crystal, space group, method, remark, result
monoclinic TiHf3O8, "C2/m, #12", SevenNet-0 (machine-learned potential), -, unit-cell volume 292.9 Å³; number of formula units Z 2
hexagonal Pt5La, "P6/mmm, #191", optB88-vdW, -, cell volume 114.6 Å³; number of formula units Z 1
Mn2Ge, Pnma, r²SCAN, -, unit cell volume (12 atoms) 179.9 Å³
rhombohedral ZrMgN2, "R-3m, #166", PET-OMat-S+D3(BJ) (machine-learned potential), -, unit cell volume (hexagonal axes) 135.4 Å³; number of formula units Z 3; volume per atom 11.28 Å³
rock-salt CrN, Fm-3m, PET-OMat-S (machine-learned potential), not the ground state, cell volume (8 atoms) 70.35 Å³
triclinic Au2BaSiO3Se, "P1, #1", SevenNet-0 (machine-learned potential), -, cell volume (Z = 1) 168.0 Å³
LiNbO3-type TaLiO3, -, GGA-PBEsol, -, unit cell volume (hexagonal axes) 315.8 Å³; number of atoms in the cell 30
AuSn4, I41/a, r²SCAN, -, unit cell volume (20 atoms) 523.8 Å³